First-principles data

Within PET-OMat-S (machine-learned potential), Nb<sub>5</sub>Mo<sub>3</sub> in Pmm2 is found to have a cell volume V of 138.0 Å³ and a number of atoms in the cell of 8. TiWO<sub>5</sub> in Cc was studied in PET-MAD-S 1.6 (machine-learned potential), where its cell volume V (Z = 4) equals 318.6 Å³. ordered Zr<sub>0.5</sub>Ti<sub>1.5</sub>B in Cm was studied in mBEEF, where its cell volume V (12 atoms) equals 166.2 Å³. Ti2B in R3m was studied in SevenNet-l3i5 (machine-learned potential), where its cell volume V (hexagonal axes, 18 atoms) equals 227.9 Å³. Mg2WTeO8 in P2 was studied in HSE06, where its cell volume V (12 atoms) equals 131.4 Å³ and its volume per atom equals 10.95 Å³. Within r2SCAN, Ag<sub>3</sub>AlF<sub>6</sub> in C2/m is found to have a cell volume V (Z = 2) of 257.4 Å³. Within rigid-ion Morse (force field), Sr<sub>2</sub>ZrTiO<sub>6</sub> in I4/m is found to have a cell volume V of 261.9 Å³ and a number of atoms in the cell of 20. Within HSE06, YLuSc<sub>2</sub>O<sub>6</sub> in P-3m1 is found to have a cell volume V of 133.7 Å³ and a number of atoms in the cell of 10. Within PBE, CrZrCN in R3m (remark: not the ground state) is found to have a cell volume V (hexagonal axes, 12 atoms) of 129.6 Å³ and a volume per atom of 10.80 Å³. MgAl(BO<sub>3</sub>)(CO<sub>3</sub>) in P2/c was studied in r²SCAN+rVV10, where its cell volume V equals 169.4 Å³ and its number of atoms in the cell equals 20. Within r2SCAN, HfTi4Ta3N8 in R-3m is found to have a cell volume V (hexagonal axes, 48 atoms) of 489.6 Å³. Sr<sub>2</sub>GaTaO<sub>6</sub> in I4/m was studied in r2SCAN, where its cell volume V equals 246.5 Å³, its number of formula units Z equals 2 and its volume per atom equals 12.33 Å³. Within r2SCAN, IrAl<sub>3</sub> in Pm-3n is found to have a cell volume V of 115.1 Å³ and a number of atoms in the cell of 8. Within r2SCAN, Pa<sub>2</sub>CO<sub>2</sub> in P-3m1 is found to have a cell volume V (5 atoms) of 73.50 Å³ and a volume per atom of 14.70 Å³. NaLaNb<sub>4</sub>O<sub>12</sub> in I4/mmm was studied in r2SCAN, where its cell volume V (36 atoms) equals 488.5 Å³ and its volume per atom equals 13.57 Å³. Within PET-OMat-S (machine-learned potential), SrTbZn<sub>2</sub>Ga<sub>2</sub> in P-3m1 is found to have a cell volume V of 137.7 Å³ and a number of formula units Z of 1. CdCo<sub>3</sub>V<sub>4</sub>O<sub>12</sub> in Im-3 was studied in r2SCAN, where its cell volume V equals 392.2 Å³ and its number of formula units Z equals 2. Within r2SCAN, Mg<sub>3</sub>Ga<sub>8</sub>As<sub>10</sub> in P3m1 is found to have a cell volume V (21 atoms) of 483.2 Å³. Within PBEsol, Y<sub>6</sub>PbGeC<sub>2</sub> in Fm-3m is found to have a cell volume V of 890.3 Å³, a number of formula units Z of 4 and a volume per atom of 22.26 Å³. HfTe<sub>4</sub> in P2<sub>1</sub>/m was studied in r²SCAN+D4, where its cell volume V (10 atoms) equals 337.8 Å³. Within BLYP, Be2C in Fm-3m is found to have a cell volume V of 82.08 Å³ and a number of formula units Z of 4. BaPtSn in P-6m2 was studied in PBE, where its cell volume V (Z = 1) equals 91.11 Å³. Within vdW-DF3-opt2, GeSb<sub>3</sub>Se<sub>6</sub> in R3 is found to have a cell volume V (hexagonal axes) of 836.1 Å³ and a number of formula units Z of 3. CsSc<sub>4</sub>FeOsTe<sub>2</sub> in Pmm2 was studied in r2SCAN, where its cell volume V equals 484.6 Å³, its number of formula units Z equals 2 and its volume per atom equals 26.92 Å³. KAgTl<sub>2</sub>O<sub>2</sub> in Cm was studied in r²SCAN+D3(BJ)-ATM, where its cell volume V equals 256.1 Å³, its number of formula units Z equals 2 and its volume per atom equals 21.34 Å³. Within rigid-ion Morse (force field), BaCaZr<sub>2</sub>O<sub>6</sub> in P4/mmm is found to have a cell volume V of 143.9 Å³, a number of formula units Z of 1 and a volume per atom of 14.39 Å³. PtNi3Al4 in R3 was studied in PBEsol, where its cell volume V (hexagonal axes, 24 atoms) equals 304.3 Å³. Fe<sub>8</sub>Co<sub>3</sub>Ni in P4/mmm was studied in r2SCAN, where its cell volume V equals 137.8 Å³ and its number of formula units Z equals 1. BaAgAuTe<sub>2</sub> in Cmme was studied in optPBE-vdW, where its cell volume V equals 622.3 Å³ and its number of atoms in the cell equals 20. ZrNbC<sub>2</sub> in R-3m was studied in r²SCAN+rVV10, where its cell volume V (hexagonal axes) equals 144.2 Å³ and its number of formula units Z equals 3. Within MACE-MPA-0 (machine-learned potential), NiCu<sub>2</sub>AgAl in Pm is found to have a cell volume V (Z = 2) of 136.6 Å³. Within PBE+D3(BJ), VBrCl in Cm is found to have a cell volume V of 133.5 Å³ and a number of atoms in the cell of 6.